Computed values

Ta2F (#11) by the learned potential PET-MAD, at its own relaxed structure and not DFT's => MLIP-relaxed volume 15.40 Å^3/atom, MLFF-predicted E_form after MLFF relaxation -1.191 eV/atom, ML-potential decomposition energy (negative if stable, all structures relaxed with the same potential) 206 meV atom⁻¹